Formula & Space group & Functional & Remark & Result \\
\hline
OTa & R-3m & HISS & - & unit-cell volume (hexagonal axes, Z = 3) 64.62 Å³ \\
Cd2Mn2SeTe3 & P3m1 & r2SCAN+rVV10 & not the ground state & cell volume V 251.0 Å³; number of atoms in the cell 8 \\